Calculated properties

LaCoIn₂Te (P4/mmm) / r²SCAN+rVV10 / imaginary dielectric function ε2 (interband only) at 3 eV: 23 / imaginary dielectric function ε2 (interband only) at 5 eV: 10
Fe6CoSi (P4/mmm) / r²SCAN / imaginary dielectric function ε2 (interband only) at 3 eV: 15 / imaginary dielectric function ε2 (interband only) at 5 eV: 6.6
Ca₄PtZn₃ (Pmm2) / r²SCAN / imaginary dielectric function ε2 (interband only) at 0.5 eV: 83 / imaginary dielectric function ε2 (interband only) at 0.75 eV: 41 / imaginary dielectric function ε2 (interband only) at 1 eV: 25 / imaginary dielectric function ε2 (interband only) at 1.25 eV: 16 / imaginary dielectric function ε2 (interband only) at 1.5 eV: 14 / imaginary dielectric function ε2 (interband only) at 2 eV: 8.3
Ca₂Pt₃Ga₄Si (P4̄m2) / r²SCAN / imaginary dielectric function ε2 (interband only) at 0.5 eV: 71 / imaginary dielectric function ε2 (interband only) at 0.75 eV: 45 / imaginary dielectric function ε2 (interband only) at 1 eV: 40 / imaginary dielectric function ε2 (interband only) at 1.25 eV: 26 / imaginary dielectric function ε2 (interband only) at 1.5 eV: 17 / imaginary dielectric function ε2 (interband only) at 2 eV: 17
BaSn₅ (P6/mmm) / r²SCAN / imaginary dielectric function ε2 (interband only) at 3 eV: 13 / imaginary dielectric function ε2 (interband only) at 5 eV: 4.9
CaPd₂ (P6₃/mmc) / r²SCAN / imaginary dielectric function ε2 (interband only) at 0.5 eV: 26 / imaginary dielectric function ε2 (interband only) at 0.75 eV: 41 / imaginary dielectric function ε2 (interband only) at 1 eV: 51 / imaginary dielectric function ε2 (interband only) at 1.25 eV: 35 / imaginary dielectric function ε2 (interband only) at 1.5 eV: 24 / imaginary dielectric function ε2 (interband only) at 2 eV: 15
In₄Ga (P4/nbm) / r²SCAN / imaginary dielectric function ε2 (interband only) at 0.5 eV: 143 / imaginary dielectric function ε2 (interband only) at 0.75 eV: 84 / imaginary dielectric function ε2 (interband only) at 1 eV: 109 / imaginary dielectric function ε2 (interband only) at 1.25 eV: 66 / imaginary dielectric function ε2 (interband only) at 1.5 eV: 34 / imaginary dielectric function ε2 (interband only) at 2 eV: 22
Ca₂Zn₂In (Immm) / r²SCAN / imaginary dielectric function ε2 (interband only) at 0.5 eV: 27 / imaginary dielectric function ε2 (interband only) at 0.75 eV: 23 / imaginary dielectric function ε2 (interband only) at 1 eV: 45 / imaginary dielectric function ε2 (interband only) at 1.25 eV: 42 / imaginary dielectric function ε2 (interband only) at 1.5 eV: 31 / imaginary dielectric function ε2 (interband only) at 2 eV: 13
Ni₂Ga (C2/m) / r²SCAN / imaginary dielectric function ε2 (interband only) at 3 eV: 8.9 / imaginary dielectric function ε2 (interband only) at 5 eV: 11
EuZn₂Sb₂ (P3̄m1) / r²SCAN+rVV10 / imaginary dielectric function ε2 (interband only) at 0.5 eV: 10 / imaginary dielectric function ε2 (interband only) at 0.75 eV: 7.9 / imaginary dielectric function ε2 (interband only) at 1 eV: 6.3 / imaginary dielectric function ε2 (interband only) at 1.25 eV: 4.3 / imaginary dielectric function ε2 (interband only) at 1.5 eV: 3.3 / imaginary dielectric function ε2 (interband only) at 2 eV: 11
CrCoRuSi (F4̄3m) / r²SCAN / imaginary dielectric function ε2 (interband only) at 3 eV: 27 / imaginary dielectric function ε2 (interband only) at 5 eV: 12
La₆SiAs₂Te₃ (C2/m) / r²SCAN+rVV10 / imaginary dielectric function ε2 (interband only) at 3 eV: 7.5 / imaginary dielectric function ε2 (interband only) at 5 eV: 8.8
Pd3Zn (I4/mmm) / r²SCAN / imaginary dielectric function ε2 (interband only) at 3 eV: 10 / imaginary dielectric function ε2 (interband only) at 5 eV: 5.0
Ti4AuSnC2 (P-6m2) / r²SCAN / imaginary dielectric function ε2 (interband only) at 0.5 eV: 36 / imaginary dielectric function ε2 (interband only) at 0.75 eV: 44 / imaginary dielectric function ε2 (interband only) at 1 eV: 54 / imaginary dielectric function ε2 (interband only) at 1.25 eV: 33 / imaginary dielectric function ε2 (interband only) at 1.5 eV: 23 / imaginary dielectric function ε2 (interband only) at 2 eV: 22
Mg₃TiNi₂ (Fd3̄m) / r²SCAN / imaginary dielectric function ε2 (interband only) at 3 eV: 14 / imaginary dielectric function ε2 (interband only) at 5 eV: 6.5
ScZr2Al2 (P4/mbm) / r²SCAN / imaginary dielectric function ε2 (interband only) at 3 eV: 11 / imaginary dielectric function ε2 (interband only) at 5 eV: 9.1
Pd₂ZrGa (Pmmn) / r²SCAN / imaginary dielectric function ε2 (interband only) at 0.5 eV: 36 / imaginary dielectric function ε2 (interband only) at 0.75 eV: 30 / imaginary dielectric function ε2 (interband only) at 1 eV: 25 / imaginary dielectric function ε2 (interband only) at 1.25 eV: 22 / imaginary dielectric function ε2 (interband only) at 1.5 eV: 24 / imaginary dielectric function ε2 (interband only) at 2 eV: 24
La6MgAg5 (Immm) / r²SCAN / imaginary dielectric function ε2 (interband only) at 3 eV: 7.9 / imaginary dielectric function ε2 (interband only) at 5 eV: 4.2
ZrNiGa2 (Cmcm) / r²SCAN / imaginary dielectric function ε2 (interband only) at 0.5 eV: 20 / imaginary dielectric function ε2 (interband only) at 0.75 eV: 21 / imaginary dielectric function ε2 (interband only) at 1 eV: 23 / imaginary dielectric function ε2 (interband only) at 1.25 eV: 33 / imaginary dielectric function ε2 (interband only) at 1.5 eV: 30 / imaginary dielectric function ε2 (interband only) at 2 eV: 18
B2 YbAu / r²SCAN / imaginary dielectric function ε2 (interband only) at 3 eV: 10 / imaginary dielectric function ε2 (interband only) at 5 eV: 3.9
Mn2Pt6B (Fm-3m) / r²SCAN / imaginary dielectric function ε2 (interband only) at 0.5 eV: 60 / imaginary dielectric function ε2 (interband only) at 0.75 eV: 52 / imaginary dielectric function ε2 (interband only) at 1 eV: 29 / imaginary dielectric function ε2 (interband only) at 1.25 eV: 28 / imaginary dielectric function ε2 (interband only) at 1.5 eV: 36 / imaginary dielectric function ε2 (interband only) at 2 eV: 31
HfNiPt (P4/nmm) / r²SCAN / imaginary dielectric function ε2 (interband only) at 3 eV: 15 / imaginary dielectric function ε2 (interband only) at 5 eV: 8.3
Y₄RhTe₂Se (P2/m) / r²SCAN+rVV10 / imaginary dielectric function ε2 (interband only) at 0.5 eV: 37 / imaginary dielectric function ε2 (interband only) at 0.75 eV: 23 / imaginary dielectric function ε2 (interband only) at 1 eV: 9.1 / imaginary dielectric function ε2 (interband only) at 1.25 eV: 4.5 / imaginary dielectric function ε2 (interband only) at 1.5 eV: 3.6 / imaginary dielectric function ε2 (interband only) at 2 eV: 5.0
Ba₂Ge₂Bi (P4/mbm) / r²SCAN+rVV10 / imaginary dielectric function ε2 (interband only) at 3 eV: 8.8 / imaginary dielectric function ε2 (interband only) at 5 eV: 5.9